First-principles data

strontium scandium indium bromide (SrScInBr6) (P-31c, No. 163)
functional: r2SCAN+rVV10 shifted to the HSE06 gap
refractive index at 589 nm (across c): 2.03
refractive index at 589 nm (along c): 2.02

K2NaCrCl6 (Fm-3m)
functional: r2SCAN+U+rVV10
mean spins with what they induce (Cr): 3 μB

(11-21) Zr27PTe26 surface (P-6m2, No. 187)
functional: DFT-r2SCAN
surface energy: 1.22 J/m2

Zr4Si2CN (P-3m1, No. 164), under biaxial strain of -2.25% in the (0001) plane
functional: DFT-HSE06
calculated band gap: 0.00 eV

AcPtI (P-3m1)
functional: r2SCAN+rVV10
energy above hull: 11 meV/atom
cohesive energy: 5.25 eV/atom
density: 8.73 g/cm³
formation energy with spin-orbit coupling: -1.418 eV/atom

CaCd2P2(0001) with a dinickel silicide (101) overlayer
functional: r2SCAN+rVV10
shortest distance across: 2.21 Å
interface dipole: 1.33 eV

barium cerium sulfide (Ba2Ce3S8) (C2/m, No. 12)
functional: r2SCAN+rVV10
field gradient Vzz (Ba): -4.11 ×10²¹ V/m²
field gradient's asymmetry (Ba): 0.18
quadrupole coupling size (Ba): 23.4 MHz
highest NQR line (Ba): 11.8 MHz

wurtzite-stannite Cu2ZnGeS4, P_S center (site 1 of 3), site fraction 1/16
functional: r2SCAN+D3(BJ)
remark: doubtful: it includes the strain energy of another functional's geometry
substitution energy: 1.40 eV

erbium manganese germanide (ErMn2Ge2) (I4/mmm, No. 139)
functional: DFT-r2SCAN
energy of formation: -0.56 eV/atom

gallium aluminum phosphide (Ga3AlP4) (I-42m, No. 121), 2p3/2 core orbital of phosphorus
functional: DFT-HSE06
binding energy from the valence band top: 127.80 eV

Sc8GeAs3Te4 (R-3m, No. 166)
functional: DFT-r2SCAN
field gradient Vzz (Ge): 0.79 ×10²¹ V/m²
field gradient's asymmetry (Ge): 0.00
quadrupole coupling size (Ge): 3.76 MHz
highest NQR line (Ge): 0.626 MHz
field gradient Vzz (As): 0.29 ×10²¹ V/m²
field gradient's asymmetry (As): 0.36

Na3Ca2WO6 (C2/m)
functional: r2SCAN+U
net moment: 0.00 μB/atom

Mg4BeGa6Al4Te20 (C2, No. 5)
functional: DFT-HSE06
calculated least direct gap: 2.48 eV
calculated band gap with spin-orbit coupling: 2.03 eV

C17H14ClNO5 (P-1, No. 2)
functional: r2SCAN+rVV10
quadrupole coupling size (Cl): 67.6 MHz
highest NQR line (Cl): 33.9 MHz

Na-Ba compound NaBa6 (P-1, No. 2)
functional: DFT-r2SCAN
energy of formation: 0.00 eV/atom

Ta9NbSeS3 (P4mm, No. 99)
functional: r2SCAN+rVV10
plasma frequency: 3.18 eV
rms Fermi velocity: 3.86 ×10⁵ m/s
resistivity times mean free path: 21.6 ×10⁻¹⁶ Ω m²
lowest plasma frequency: 1.98 eV
highest plasma frequency: 3.64 eV
resistivity times mean free path along best axis: 16.5 ×10⁻¹⁶ Ω m²

Sn2CGe (R3m, No. 160)
functional: DFT-PBEsol
elastic Debye temperature: 290.9 K

YBiO4 (C2/c)
functional: DFT-r2SCAN
rms displacement along one axis at 0 K (Y): 0.035 Å
rms displacement along one axis at 0 K (Bi): 0.028 Å
rms displacement along one axis at 0 K (O): 0.057 Å

alpha-Mg2GeO4, at 300 kelvin
functional: DFT-r2SCAN
frequency below which heat is carried (50%): 83 cm-1
frequency below which heat is carried (90%): 189 cm-1

Sr3Zn2Sc2As2O5 (I4/mmm)
functional: DFT-r2SCAN
volume: 16.5 Å³/atom

Pd-Au-Ga compound Pd3Au2Ga (Cmmm, No. 65)
functional: DFT-r2SCAN
resistivity times mean free path along worst axis: 25.1 ×10⁻¹⁶ Ω m²

sodium scandium bromide (Na3ScBr6) (P-31c, No. 163), at 300 kelvin
functional: r2SCAN+rVV10
lattice thermal conductivity (a): 0.50 W/(m K)
lattice thermal conductivity (b): 0.50 W/(m K)
lattice thermal conductivity (c): 0.64 W/(m K)

Ga2TeSe (Ima2, No. 46)
functional: DFT-HSE06
lattice constant a: 6.465 Å
lattice constant b: 7.996 Å
lattice constant c: 8.055 Å
density: 5.520 g/cm³
mean distance to the nearest neighbour: 2.684 Å
shortest distance from Se to its first shell of neighbours: 2.431 Å

La-Pt-Al compound LaPt4Al (Cmmm, No. 65)
functional: DFT-r2SCAN
elastic constant (C11): 239 GPa
elastic constant (C12): 118 GPa
elastic constant (C13): 136 GPa
elastic constant (C22): 259 GPa
elastic constant (C23): 125 GPa
elastic constant (C33): 311 GPa